Simulation summary

## La3FeAl2O9 [Cmmm]
PBEsol results
volume of the conventional unit cell (30 atoms): 322.0 Å³

## MnCrSi4 [P4/mmm]
r2SCAN results
unit cell volume (Z = 1): 69.48 Å³
volume per atom: 11.58 Å³

## AlLi2F5 [P4/mmm]
HSE06 results
conventional cell volume: 99.36 Å³
number of formula units Z: 1
volume per atom: 12.42 Å³

## WCu3 [Immm]
PBEsol results
unit-cell volume (8 atoms): 99.47 Å³

## LiCu2Ge [Fm-3m]
LDA results
unit-cell volume: 187.3 Å³
number of atoms in the cell: 16

## CeAsO [I4/mmm]
r2SCAN results
volume of the unit cell (Z = 4): 236.9 Å³

## Ga6As3PSb2 [P1]
PBEsol results
conventional cell volume: 288.2 Å³
number of atoms in the cell: 12
volume per atom: 24.01 Å³

## In2SnPb [F222]
HISS results
unit-cell volume: 444.4 Å³
number of formula units Z: 4
volume per atom: 27.77 Å³

## Mg2P2O7·3H2O [P1]
r2SCAN results
volume of the unit cell: 169.2 Å³
number of atoms in the cell: 20

## GdY2ScO6 [P-1]
PBE results
unit cell volume (Z = 2): 290.2 Å³

## Ir3Pd [Pmmn]
r2SCAN results
unit cell volume (Z = 2): 115.2 Å³

## Cr5Au3 [P4/mmm]
MACE-MPA-0 (machine-learned potential) results
unit cell volume (Z = 1): 126.8 Å³
volume per atom: 15.84 Å³